Computed values

r2SCAN gives Ru₂Si (#62) a volume of the unit cell of 155.9 Å³, a number of formula units Z of 4 and a volume per atom of 12.99 Å³.

r2SCAN gives InFe₄Sc (#216) a volume of the unit cell of 355.7 Å³ and a number of atoms in the cell of 24.

MACE-MPA-0 (machine-learned potential) gives Ga₃IrCe (#42) a volume of the unit cell of 387.9 Å³ and a number of formula units Z of 4.

r²SCAN+rVV10 predicts that SnZnAg₂S₃ (#15) has a volume of the unit cell (Z = 8) of 1237 Å³.

SevenNet-l3i5 (machine-learned potential) gives ZnMg₁₀As (#38) (remark: doubtful: it relaxed to a cell whose proportions differ from the given one's by over 8%) a volume of the unit cell of 517.8 Å³ and a number of formula units Z of 2.

PBEsol gives AlMo₅Ti₄ (#123) a volume of the unit cell of 152.5 Å³, a number of formula units Z of 1 and a volume per atom of 15.25 Å³.

r2SCAN predicts that Ni₇Ge₄ (#187) has a volume of the unit cell (Z = 1) of 133.2 Å³ and a volume per atom of 12.11 Å³.

r2SCAN predicts that Hf3SiC (Cmcm) has a volume of the unit cell of 328.0 Å³ and a number of formula units Z of 4.

PET-OMat-S (machine-learned potential) predicts that Pd₅DyGe₂ (#71) has a volume of the unit cell of 278.5 Å³ and a number of formula units Z of 2.

r2SCAN gives Bi₄Mg₄CaBa (#65) a volume of the unit cell (20 atoms) of 623.0 Å³.

PBEsol gives GaPdBa (#14) a volume of the unit cell (Z = 4) of 311.8 Å³.

rev-vdW-DF2 gives ZrGeTe (P4/nmm) a volume of the unit cell (Z = 2) of 133.4 Å³ and a volume per atom of 22.24 Å³.

PET-OMat-S (machine-learned potential) predicts that AlGa₅P₅Sb (#156) has a volume of the unit cell (12 atoms) of 266.7 Å³ and a volume per atom of 22.23 Å³.

r2SCAN gives Mn₂Mg₃LiH₁₂ (#166) a volume of the unit cell (hexagonal axes, Z = 6) of 829.4 Å³.

r²SCAN+U+rVV10 gives NiBa₂F₆ (#164) a volume of the unit cell (9 atoms) of 126.8 Å³.

LDA gives ordered KI₀.₂₅Cl₀.₇₅ (#221) a volume of the unit cell (8 atoms) of 252.6 Å³ and a volume per atom of 31.58 Å³.